First-principles data

Within PET-OMat, harmonic, on a structure that the potential relaxed and DFT didn't, CuRuO3 (P2/m) is found to have a lowest Γ-point optical phonon frequency from a machine-learned potential (negative if imaginary) of 12 1/cm, a maximum phonon frequency at Γ from a machine-learned interatomic potential (no NAC) of 701 1/cm, a lowest phonon frequency at cell-doubling wavevectors from a machine-learning potential (negative if imaginary) of 4 1/cm, an imaginary soft-mode frequency from an ML potential (most negative value, 0 if none) of 0 1/cm, a maximum phonon frequency (machine-learning potential) of 701 1/cm and a mean phonon frequency ⟨ω⟩ (MLIP) of 358 1/cm.